Calculated properties

crystal  symmetry  theory  compression modulus [GPa]
Ba₃CrS₅  P6₃/mcm  r2SCAN+rVV10  49